First-principles data

Crystal, Space group, Theory, Unit cell volume (8 atoms) [Å³]
InCu2Bi, Pmmn, N12, 157.2